Calculated properties

We ran r2SCAN on NbO6RbU in No. 74 and found that its enthalpy of formation is -3.0 eV atom⁻¹.

When La2Se7Zr2 in No. 227 is calculated with HSE06, the enthalpy of formation is -1.8 eV atom⁻¹.

When rock-salt MgS in Fm-3m is calculated with r2SCAN, the enthalpy of formation is -1.7 eV atom⁻¹. Measurements on MgS (Fm-3m) find a formation enthalpy of -351 kJ/mol, or -1.82 eV/atom (rock-salt, 298 K).

We ran r²SCAN+rVV10 on AgSe3SrTm in No. 11 and found that its enthalpy of formation is -1.8 eV atom⁻¹.